First-principles data

compound & space group & case & method & result \\
\hline
AgCuCdSiS4 & I-4, No. 82 & - & HSE06 & calculated band gap Eg 2.15 eV \\
ordered CuIn0.5Ga0.5O2 & P-6m2, No. 187 & - & PBEsol & VRH shear modulus G 44.02 GPa; VRH-averaged elastic modulus E 120.0 GPa; elastic stiffness constant C11 188.1 GPa; elastic stiffness constant C12 86.78 GPa; elastic stiffness constant C13 111.9 GPa \\
Ag2Zn9Ga & P4/mmm, No. 123 & - & r²SCAN & Ag-site Vzz -1.24 ×10²¹ V/m²; EFG asymmetry parameter η at the Ag site 0.00; Ga-site Vzz 1.45 ×10²¹ V/m²; EFG asymmetry parameter η at the Ga site 0.00; Ga NQCC (absolute value) 5.99 MHz; highest-frequency Ga NQR line 3.00 MHz \\
ScSeS & C2/m, No. 12 & evaluated at temperature T = 300 K & r²SCAN & phonon frequency below which 50% of the heat is carried for a grain size of 100 nm 74 cm-1; phonon frequency below which 90% of the heat is carried for a grain size of 100 nm 196 cm-1 \\
Rb2TlFeCl6 & R-3m, No. 166 & - & r2SCAN+U+rVV10 shifted to the HSE06 gap & index of refraction at 589 nm for light polarized perpendicular to the c-axis 2.23; real part of the refractive index for E ∥ c at 589 nm 2.38 \\
Ca4TlPb3 & R-3m & - & r²SCAN & V/N 29.8 A^3/atom \\
K2Nb3Cl9 & C2/m & - & r2SCAN+rVV10 & formation enthalpy -1.83 eV atom⁻¹ \\
monoclinic double perovskite Sr2InNbO6 & - & V_Sr & r2SCAN with HSE06 band edges & unpaired-electron count n_unp at a net charge of +2 2; unpaired-electron count n_unp at a net charge of +1 1; unpaired-electron count n_unp at a net charge of 0 0.00; unpaired-electron count n_unp at a net charge of -1 1; unpaired-electron count n_unp at a net charge of -2 0.00 \\